First-principles data

When IrCo2PtAl4 (space group R-3m, no. 166) is calculated with r²SCAN, the unit cell volume (hexagonal axes, Z = 3) is 309.4 Å³.
When TiCl4 (space group C2/c, no. 15) is calculated with PBE+D3(BJ), the unit-cell volume is 492.4 Å³ and the number of formula units Z is 4.
When ordered Hf0.25Zr0.75O2 (space group I-42m, no. 121) is calculated with GGA-PBEsol, the unit cell volume is 264.9 Å³, the number of atoms in the cell is 24 and the volume per atom is 11.04 Å³.
When ordered Zr0.5Ti0.5N (space group P-6m2, no. 187) is calculated with r²SCAN, the unit cell volume is 43.14 Å³ and the number of atoms in the cell is 4.
We ran HSE06 on Hf2AlSi2 (space group Immm, no. 71) and found that its unit cell volume is 166.7 Å³, its number of atoms in the cell is 10 and its volume per atom is 16.67 Å³.
When Ra2YBiO6 (space group Fm-3m, no. 225) is calculated with r2SCANh, the unit cell volume (40 atoms) is 648.8 Å³.
We ran r²SCAN on Li2CaMgCl6 (space group R3) and found that its volume of the conventional unit cell (hexagonal axes, 30 atoms) is 649.2 Å³.
We ran HSEsol on ScGaO3 (space group C2/m) and found that its cell volume is 230.2 Å³ and its number of formula units Z is 4.
We ran rev-vdW-DF2 on YLuCl2Br4 (space group C2, no. 5) and found that its unit-cell volume is 519.7 Å³ and its number of formula units Z is 2.
We ran r2SCAN+U on CaV3O6 (space group P4_2/nmc, no. 137) and found that its unit cell volume is 416.0 Å³, its number of atoms in the cell is 40 and its volume per atom is 10.40 Å³.
When LaCd2SnGe (space group I4mm, no. 107) is calculated with HISS, the unit-cell volume (Z = 2) is 248.8 Å³.
When ordered Cd0.75Hg0.25Te (space group P-43m, no. 215) is calculated with LDA, the volume of the conventional unit cell is 261.7 Å³ and the number of atoms in the cell is 8.
When YOs2Si2 (space group I4/mmm, no. 139) is calculated with HSE06, the volume of the conventional unit cell (10 atoms) is 165.8 Å³.
We ran r²SCAN on Ni3Sn (space group I4/mmm, no. 139) and found that its unit cell volume (Z = 2) is 100.5 Å³ and its volume per atom is 12.56 Å³.
We ran GGA-PBEsol on Ca5Ir3O12 (space group P-62m, no. 189) and found that its conventional cell volume is 239.6 Å³ and its number of atoms in the cell is 20.
We ran rev-vdW-DF2 on LaPtTe (space group P-6m2) and found that its volume of the conventional unit cell is 77.40 Å³ and its number of atoms in the cell is 3.